MnCo2Zn2 (space group R-3m) by DFT (r2SCAN) → reflectance trough wavelength 520 nm, reflectance at the dip 46 %